First-principles data

NdVO3 (Pm-3m) by r2SCAN+rVV10 → density of states N(E) averaged over approximately EF ± 0.2 eV 1.449 states/eV per atom, spin polarisation near the Fermi level 99.67 %, maximum site-projected spin moment 3.083 Bohr magnetons
Mg-Cu-Al compound MgCuAl2, (001) slab, thickness of about 11 Å, with substitution of the outermost Al by In by PBEsol (remark: doubtful) → density of states N(E) averaged over approximately EF ± 0.2 eV 0.461 states/eV per atom
cubic Li-Ir-Ga compound LiIrGa2 (Fm-3m, no. 225), pressure: 9 GPa by PBEsol → density of states N(E) averaged over approximately EF ± 0.2 eV 0.353 states/eV per atom, Fermi velocity averaged over the Fermi surface 8.600 10⁵ m/s, G_Hill 48.35 GPa, aggregate Young's modulus Y (VRH) 133.3 GPa, second-order elastic constant C11 201.4 GPa, second-order elastic constant C12 174.1 GPa
tetragonal sodium aluminum silicide NaAlSi (P4/nmm, no. 129), pressure: 6 GPa by PBEsol → density of states N(E) averaged over approximately EF ± 0.2 eV 0.157 states/eV per atom
MoSi2-type AlAu2 by r2SCAN → density of states N(E) averaged over approximately EF ± 0.2 eV 0.222 states/eV per atom, Fermi velocity averaged over the Fermi surface 12.34 10⁵ m/s
trigonal molybdenum tin telluride MoSnTe4 (P3m1, no. 156) by rev-vdW-DF2 → density of states N(E) averaged over approximately EF ± 0.2 eV 0.692 states/eV per atom, G_Hill 8.81 GPa, aggregate Young's modulus Y (VRH) 23.85 GPa, second-order elastic constant C11 43.39 GPa, second-order elastic constant C12 17.54 GPa, second-order elastic constant C13 22.77 GPa
tetragonal LaC2 (I4/mmm) by LDA → density of states N(E) averaged over approximately EF ± 0.2 eV 0.350 states/eV per atom, Fermi velocity averaged over the Fermi surface 7.149 10⁵ m/s
cubic tungsten ruthenium silicide WRuSi (F-43m, no. 216) by PW91 (remark: doubtful) → density of states N(E) averaged over approximately EF ± 0.2 eV 0.080 states/eV per atom
NiCuAl (P3m1) by AM05 → density of states N(E) averaged over approximately EF ± 0.2 eV 0.538 states/eV per atom, Fermi velocity averaged over the Fermi surface 4.864 10⁵ m/s
cubic Li-Cd compound LiCd (Fd-3m, no. 227), at the lattice parameters of LiAl by PBE → density of states N(E) averaged over approximately EF ± 0.2 eV 0.297 states/eV per atom, Fermi velocity averaged over the Fermi surface 11.01 10⁵ m/s
B2 PtAl by PBE → density of states N(E) averaged over approximately EF ± 0.2 eV 0.341 states/eV per atom
hexagonal close-packed Lu by PBE → density of states N(E) averaged over approximately EF ± 0.2 eV 1.711 states/eV per atom, Fermi velocity averaged over the Fermi surface 2.953 10⁵ m/s
Ti2AlC MAX phase (P63/mmc), +1.5% biaxial strain in the (0001) plane by LDA → density of states N(E) averaged over approximately EF ± 0.2 eV 0.329 states/eV per atom
trigonal MoNbCSi (P3m1, no. 156), at the lattice parameters of WMoCSi by PBEsol → density of states N(E) averaged over approximately EF ± 0.2 eV 0.705 states/eV per atom, Fermi velocity averaged over the Fermi surface 2.715 10⁵ m/s, ħω_p (directional average) 3.736 eV, free-carrier plasma energy in the ab plane 3.648 eV, Drude plasma energy ħω_p along the c axis 3.906 eV, mean ρ0 × λ over crystal directions 10.70 10⁻¹⁶ Ω m²
tetragonal Ir-Cu-Al compound IrCuAl4 (I422, no. 97), (100) face, thickness t = 9.0 Å by PBE → density of states N(E) averaged over approximately EF ± 0.2 eV 0.400 states/eV per atom
cubic Rb (Im-3m, no. 229), pressure: 3 GPa by r2SCAN → density of states N(E) averaged over approximately EF ± 0.2 eV 0.852 states/eV per atom, Fermi velocity averaged over the Fermi surface 6.689 10⁵ m/s, ħω_p (directional average) 4.240 eV, mean ρ0 × λ over crystal directions 19.01 10⁻¹⁶ Ω m²; vs experimental value: Rb (Im-3m) at ambient pressure: plasma energy = 3.65 eV (from optical plasma edge, core polarisation neglected)
tetragonal Zr-In compound ZrIn (P4/nmm, no. 129) by PW91+SOC → density of states N(E) averaged over approximately EF ± 0.2 eV 1.247 states/eV per atom, Fermi velocity averaged over the Fermi surface 3.080 10⁵ m/s
tetragonal lithium tin phosphide LiSnP (P4/nmm, no. 129) by PBEsol → density of states N(E) averaged over approximately EF ± 0.2 eV 0.423 states/eV per atom
W2IrPt (Pmm2) by PBE → density of states N(E) averaged over approximately EF ± 0.2 eV 0.501 states/eV per atom, Fermi velocity averaged over the Fermi surface 5.263 10⁵ m/s
trigonal ordered Sn0.25Si0.75 (P3m1, no. 156), at the lattice parameters of GeSi3 by SCAN (remark: doubtful) → density of states N(E) averaged over approximately EF ± 0.2 eV 0.060 states/eV per atom
TiAgIn2 (P3m1) by PBEsol → density of states N(E) averaged over approximately EF ± 0.2 eV 0.743 states/eV per atom, Fermi velocity averaged over the Fermi surface 2.668 10⁵ m/s, ħω_p (directional average) 3.041 eV, free-carrier plasma energy in the ab plane 3.518 eV, Drude plasma energy ħω_p along the c axis 1.728 eV, mean ρ0 × λ over crystal directions 20.88 10⁻¹⁶ Ω m²
Zr2TaC3 (P-3m1) by rev-vdW-DF2 → density of states N(E) averaged over approximately EF ± 0.2 eV 0.252 states/eV per atom
hexagonal chromium phosphide CrP (P6_3/mmc, no. 194), starting model isostructural with NiAs by PBEsol → density of states N(E) averaged over approximately EF ± 0.2 eV 0.604 states/eV per atom, Fermi velocity averaged over the Fermi surface 3.542 10⁵ m/s, G_Hill 147.3 GPa, aggregate Young's modulus Y (VRH) 360.1 GPa, total energy with respect to the Pnma structure 49.00 meV atom⁻¹
B2 WMo (Pm-3m) by PBEsol → density of states N(E) averaged over approximately EF ± 0.2 eV 0.519 states/eV per atom, Fermi velocity averaged over the Fermi surface 6.421 10⁵ m/s, G_Hill 144.3 GPa, aggregate Young's modulus Y (VRH) 373.8 GPa, second-order elastic constant C11 529.4 GPa, second-order elastic constant C12 192.7 GPa